Calculated properties

## BaO (P63/mmc)
r2SCAN meta-GGA results
volume of the conventional unit cell (8 atoms): 167.5 Å³